DFT results

## Sr₂FeOsO₆ (space group Fm3̄m, no. 225)
r2SCAN+U shifted to the HSE06 gap results
refractive index at long wavelengths: 2.48
electronic permittivity: 6.14
refractive index at 589 nm: 3.06
onset of direct absorption at 1 per μm: 2.19 eV
calculated onset above band gap: 0.40 eV
onset of direct absorption at 10 per μm: 2.31 eV